Within DFT (r2SCAN), MgHgS4C4N4 (I-4, No. 82) is found to have a computed Eg of 2.84 eV.